Computed values

Compound, Symmetry, System, Functional, Result
PbFeO(BO₃), "Pnma, #62", at a temperature of 300 K, r2SCAN+U, lattice thermal conductivity κL 3.0 W/m-K; κL (isotopically pure) 3.0 W/m-K; phonon thermal conductivity κph in grains of size 100 nm 2.2 W/m-K; phonon thermal diffusivity 1.3 mm²/s; volumetric specific heat at constant volume 2.28 MJ/(m³ K); heat-capacity-weighted anharmonic phonon linewidth as a percentage of frequency 2.7
Ba₃Sc₂TeO₉, "P6₃mc, #186", at a temperature of 600 K, DFT (r2SCAN), lattice thermal conductivity κL 1.4 W/m-K; κL (isotopically pure) 1.4 W/m-K; phonon thermal conductivity κph in grains of size 100 nm 1.3 W/m-K; phonon thermal diffusivity 0.53 mm²/s; volumetric specific heat at constant volume 2.66 MJ/(m³ K); heat-capacity-weighted anharmonic phonon linewidth as a percentage of frequency 7.1
YMn2O5, Pbam, at 600 K, r2SCAN+U, a-axis lattice thermal conductivity 3.9 W/m-K; κL along b 5.4 W/m-K; c-axis phonon thermal conductivity kph 6.7 W/m-K
Ba2SiTe2S2, P21/m, at 600 K, r2SCAN+rVV10, lattice thermal conductivity κL 0.75 W/m-K; κL (isotopically pure) 0.75 W/m-K; phonon thermal conductivity κph in grains of size 100 nm 0.63 W/m-K; phonon thermal diffusivity 0.58 mm²/s; volumetric specific heat at constant volume 1.29 MJ/(m³ K); heat-capacity-weighted anharmonic phonon linewidth as a percentage of frequency 4.9